DFT results

Cu2MnTe3 (Pmmn) / r2SCAN+rVV10 / mean atomic volume: 24 Å3/atom
ZnScN (I4/mmm) / DFT-r2SCAN / mean atomic volume: 14 Å3/atom